- Be₅Hg₂Mg₃F₂₀ (I4₁/a, #88): r2SCAN net magnetic moment 0.00 μB per formula unit
- RhAsTe (P213): r2SCAN+rVV10 net magnetic moment 0.00 μB per formula unit